First-principles data

* rock-salt InAs [Fm-3m]: r2SCAN ΔSC 1.4 meV, spread in the pairing gap Δ 57 %, superconducting London penetration depth 42 nm, SC coherence length (ξ) 61 nm, Sommerfeld constant γ including the electron-phonon factor (1 + λ) 5.6 mJ/(K² mol of formula units), spin-summed density of states at the Fermi energy 0.56 per eV per atom
* Am3NbO7 [P-1]: r2SCAN net magnetic moment μ 1.64 Bohr magnetons per atom
* zinc-blende HgTe: r²SCAN+rVV10 interband ε2 at 0.5 eV 4.3, interband ε2 at 0.75 eV 4.3, interband ε2 at 1 eV 4.5, interband ε2 at 1.25 eV 5.1, interband ε2 at 1.5 eV 6.4, interband ε2 at 2 eV 14
* Zn6Ca2Sr [P6/mmm]: r2SCAN bulk modulus 43 GPa
* Ti2AlO5F [I4/m]: HSE06 calculated energy gap 4.10 eV
* In4S5 [I4/m]: r²SCAN+rVV10 plasma frequency ωp along a 3.17 eV, plasma frequency along the b axis 3.17 eV, plasma frequency along the c axis 5.10 eV, intraband plasma frequency maximised over crystal directions 5.10 eV
* IrLa2 [P-3m1]: PBEsol frequency of the lowest Γ-point optical mode (negative values denote imaginary frequencies) 81.92 cm⁻¹, phonon contribution to the basal-plane electrical resistivity at 300 K 32.62 μΩ cm, c-axis electron-phonon resistivity at 300 K 39.68 μΩ cm, λe-ph 0.413, electronic mean free path ℓ at 300 K 5.623 nm
* GaAlBaB2O7 [R3], -1.2% axial strain in the [11-20] direction: HSE06+BSE exciton binding energy (lowest direct state) 1.339 eV, lowest optically allowed excitonic transition energy 4.809 eV, n_BSE(589 nm) 1.672